Calculated properties

Compound	Space group	Functional	Cell volume V (Z = 4) [Å³]
HfRuSi	Pnma	PBEsol	185.8